r2SCAN+U run on Fe2Rh2O5F3 in Amm2, No. 38 finished: mass per unit volume = 5.77 g/cm3, DOS at the Fermi level = 0.309 per eV per atom